DFT results

r²SCAN+rVV10 with HSE06 band edges gives an Al-for-Sn substitution in AgCuCdSnSe4 in I-4, tetragonal (in the growth environment that most promotes this defect) an E_form (E_F at midgap) of 0.45 eV. r²SCAN+rVV10 with HSE06 band edges predicts that an Al-for-Zn substitution in ordered Cd0.5Zn0.5Te in P-4m2, tetragonal (in the growth environment that most promotes this defect) has an E_form (E_F at midgap) of 0.04 eV. r²SCAN+rVV10 with HSE06 band edges predicts that Se on Br's site in ZrNBr in R-3m (in the growth that favours it most) (remark: further charges may be stable) has an E_form (E_F at midgap) of 1.00 eV. r²SCAN with HSE06 band edges predicts that a vacant P site in CdGaPS in R3m, rhombohedral (in the growth environment that most promotes this defect) (remark: further charges may be stable) has an E_form (E_F at midgap) of 2.36 eV. r²SCAN with HSE06 band edges gives a Pr-for-Ag substitution in AgGaGeS4 in I-4, tetragonal (in the growth environment that most promotes this defect) an E_form (E_F at midgap) of 2.30 eV. r²SCAN with HSE06 band edges predicts that a vacant As site in MgZn2(AsO4)2 in P21/c, monoclinic (in the growth environment that most promotes this defect) has an E_form (E_F at midgap) of 6.52 eV. r²SCAN with HSE06 band edges predicts that interstitial N in MgCN2 in R-3m (in the growth that favours it most) has an E_form (E_F at midgap) of 5.28 eV. r²SCAN with HSE06 band edges predicts that a vacant In site in In2S3 in I41/amd, tetragonal (8e position (0, 0.25, 0.2), grown under conditions most conducive to this defect) has an E_form (E_F at midgap) of 1.74 eV. r²SCAN+rVV10 with HSE06 band edges predicts that a vacant S site in Mg2Al2S5 in P-3m1, trigonal (Wyckoff site 1a, (x, y, z) = (0, 0, 0), atomic chemical potentials minimizing the defect formation energy) has an E_form (E_F at midgap) of 0.77 eV. r²SCAN+rVV10 with HSE06 band edges gives Te on S's site in Cu2In2Te3S in C2 (in the growth that favours it most) an E_form (E_F at midgap) of -0.02 eV. r²SCAN with HSE06 band edges predicts that a vacant Ag site in AgIn(SO4)2 in C2/m, monoclinic (in the growth environment that most promotes this defect) (remark: further charges may be stable) has an E_form (E_F at midgap) of -0.09 eV. r²SCAN with HSE06 band edges predicts that a C-for-N substitution in Sr2CaBN3 in P4/mmm, tetragonal (2h site at (0.5, 0.5, 0.34), under the most favorable growth conditions for the defect) has an E_form (E_F at midgap) of 1.38 eV. r²SCAN with HSE06 band edges gives interstitial Zr in ZrSi2O6 in C2/c (in the growth that favours it most) an E_form (E_F at midgap) of 1.24 eV. r²SCAN with HSE06 band edges gives Sb on Si's site in Ru2HfSi in Fm-3m (in the growth that favours it most) an E_form (E_F at midgap) of 0.78 eV. r²SCAN with HSE06 band edges gives Se on O's site in La4Si2O7Se3 in I41/amd (site 8e at 0 0.25 0.14, in the growth that favours it most) an E_form (E_F at midgap) of 1.67 eV. r²SCAN with HSE06 band edges predicts that Ba vacancy in BaSi4O9 in P-6c2 (in the growth that favours it most) (remark: further charges may be stable) has an E_form (E_F at midgap) of 1.41 eV. r²SCAN with HSE06 band edges predicts that a F-for-O substitution in Zn3(AsO4)2 in P21/c, monoclinic (4e position (0.28, 0.64, 0.47), grown under conditions most conducive to this defect) has an E_form (E_F at midgap) of 0.59 eV. r²SCAN+rVV10 with HSE06 band edges predicts that a Ni-for-Ga substitution in CaGa2Se4 in I422, tetragonal (in the growth environment that most promotes this defect) has an E_form (E_F at midgap) of 0.88 eV. r²SCAN with HSE06 band edges gives a vacant Ca site in brownmillerite Ca2Al2O5 (in the growth environment that most promotes this defect) (remark: further charges may be stable) an E_form (E_F at midgap) of 0.36 eV. r²SCAN+rVV10 with HSE06 band edges predicts that La vacancy in CaLaAgTe3 in P21/m (in the growth that favours it most) (remark: further charges may be stable) has an E_form (E_F at midgap) of 2.05 eV. r²SCAN+rVV10 with HSE06 band edges gives a vacant Zn site in Ba2ZnBi2 in Ibam, orthorhombic (in the growth environment that most promotes this defect) an E_form (E_F at midgap) of 0.16 eV. r²SCAN+rVV10 with HSE06 band edges gives Te on Sb's site in SrMg2Sb2 in P-3m1 (in the growth that favours it most) an E_form (E_F at midgap) of 0.13 eV. r²SCAN with HSE06 band edges gives a N-for-C substitution in SiC in P3m1, trigonal (Wyckoff site 1a, (x, y, z) = (0, 0, 0.55), atomic chemical potentials minimizing the defect formation energy) an E_form (E_F at midgap) of 0.00 eV. r²SCAN+rVV10 with HSE06 band edges gives a Cl-for-O substitution in ZrMo2O8 in C2/m, monoclinic (most favourable growth environment for this defect, position 4i, (x, y, z) = (0.39, 0, 0.63)) an E_form (E_F at midgap) of 0.30 eV. r²SCAN+rVV10 with HSE06 band edges predicts that a vacant Mg site in LaMg3Bi3 in R-3, rhombohedral (in the growth environment that most promotes this defect) has an E_form (E_F at midgap) of 0.93 eV. r²SCAN+rVV10 with HSE06 band edges gives a vacant I site in PbIBr in Pnma, orthorhombic (in the growth environment that most promotes this defect) (remark: further charges may be stable) an E_form (E_F at midgap) of 0.46 eV. r²SCAN with HSE06 band edges gives a S-for-F substitution in frankdicksonite (BaF2) (in the growth environment that most promotes this defect) (remark: further charges may be stable) an E_form (E_F at midgap) of 2.97 eV. r²SCAN+rVV10 with HSE06 band edges gives a N-for-Se substitution in ordered ZnTe0.5Se0.5 in R3m, rhombohedral (in the growth environment that most promotes this defect) an E_form (E_F at midgap) of 1.61 eV. r²SCAN+rVV10 with HSE06 band edges predicts that Si on S's site in CsSmSiS4 in P212121 (site 4a at 0.12 0.07 0.22, in the growth that favours it most) has an E_form (E_F at midgap) of 2.89 eV. r²SCAN with HSE06 band edges gives a vacant O site in cation-ordered rock-salt Li3NbO4 (24g site at (0.12, 0.12, 0.64), under growth conditions most favorable to the defect) (remark: further charges may be stable) an E_form (E_F at midgap) of -0.13 eV. r²SCAN+rVV10 with HSE06 band edges gives Li on Mg's site in MgCd3Te4 in P-43m (in the growth that favours it most) (remark: further charges may be stable) an E_form (E_F at midgap) of 0.22 eV. r²SCAN with HSE06 band edges gives a vacant Ga site in AgZn2GaSe4 in Pm, monoclinic (in the growth environment that most promotes this defect) (remark: further charges may be stable) an E_form (E_F at midgap) of 0.61 eV.